| Compound | Space group | Functional | Result |
|---|---|---|---|
| K2RuH6 | Fm-3m | r²SCAN | volume of the conventional unit cell (36 atoms) 568.1 Å³ |
| Hg7S2Se2Te3 | C2/m | r²SCAN | volume of the conventional unit cell 701.1 Å³; number of formula units Z 2 |